Simulation summary

We ran r²SCAN+rVV10 on Cmcm ZrSi(111) on top of P6₃/mmc BN(0001) (remark: this method failed a lab check: work of separation) and found that its ideal work of separation is 0.36 J/m². We ran r²SCAN+rVV10 on Fd3̄m ZnGa₂O₄(111) on top of R3̄m CuInO₂(011̄2) and found that its ideal work of separation is 1.59 J/m², its shortest interatomic distance across the interface is 1.83 Å and its interface dipole (ID) is -1.37 eV. When P6₃/mmc Ti₃Al(0001) on top of Fd3̄m Si(111) is calculated with r²SCAN+rVV10 (remark: this method failed a lab check: work of separation), the ideal work of separation is 3.55 J/m². When P6₃/mmc MoS₂(0001) on top of R3̄m Ba₂PCl(0001) is calculated with r²SCAN+rVV10, the ideal work of separation is 0.191 J/m², the shortest interatomic distance across the interface is 3.13 Å and the interface dipole (ID) is 0.587 eV. When Pbam Y₄C₅(110) on top of Fm3̄m NaH(100) is calculated with r²SCAN+rVV10 (remark: this method failed a lab check: work of separation), the ideal work of separation is 0.804 J/m². When Pnma CaZrO₃(001) on top of F4̄3m InP(110) is calculated with r²SCAN+rVV10, the ideal work of separation is 1.35 J/m², the shortest interatomic distance across the interface is 2.14 Å and the interface dipole (ID) is -1.70 eV. We ran r²SCAN+rVV10 on P6/mmm YSi₂(101̄1) on top of R3̄m Bi₂Te₃(0001) (remark: this method failed a lab check: work of separation) and found that its ideal work of separation is 0.50 J/m². We ran r²SCAN+rVV10 on P63/mmc MoSe2(0001) on Cmcm Ta3N5(110) and found that its ideal work of separation is 0.541 J/m², its shortest interatomic distance across the interface is 2.88 Å and its interface dipole (ID) is -0.469 eV. When P4/mmm MnGa(001) on Fd-3m Ti2C(100) is calculated with r²SCAN+rVV10, the ideal work of separation is 3.07 J/m² and the shortest interatomic distance across the interface is 2.05 Å. When Fm3̄m NaH(100) on top of P6₃/mmc WSe₂(0001) is calculated with r²SCAN+rVV10, the ideal work of separation is 0.241 J/m², the shortest interatomic distance across the interface is 3.17 Å and the interface dipole (ID) is -0.444 eV. When R3̄m KDyS₂(101̄4) on top of Pnma Sb₂Se₃(101) is calculated with r²SCAN+rVV10, the ideal work of separation is 0.396 J/m², the shortest interatomic distance across the interface is 2.80 Å and the interface dipole (ID) is -0.636 eV. We ran r²SCAN+rVV10 on P63/mmc InGaO3(11-20) on P-4m2 InGaAs2(100) [zincblende (110)] and found that its ideal work of separation is 1.18 J/m², its shortest interatomic distance across the interface is 2.10 Å and its interface dipole (ID) is -0.30 eV. When Fm3̄m Na₂Se(110) on top of P4̄m2 HgCdTe₂(100) [zincblende (110)] is calculated with r²SCAN+rVV10, the ideal work of separation is 0.77 J/m², the shortest interatomic distance across the interface is 2.71 Å and the interface dipole (ID) is -1.22 eV. When Fd3̄m ZrW₂(100) on top of Fm3̄m MgSe(100) is calculated with r²SCAN+rVV10 (remark: this method failed a lab check: work of separation), the ideal work of separation is 2.38 J/m². We ran r²SCAN+rVV10 on Pbca PdS₂(001) on top of I4̄2d CuInSe₂(103) and found that its ideal work of separation is 0.353 J/m², its shortest interatomic distance across the interface is 2.16 Å and its interface dipole (ID) is -0.245 eV. We ran r²SCAN+rVV10 on Fddd TiSi₂(001) on top of P4/nmm LaOF(101) (remark: this method failed a lab check: work of separation) and found that its ideal work of separation is 1.27 J/m².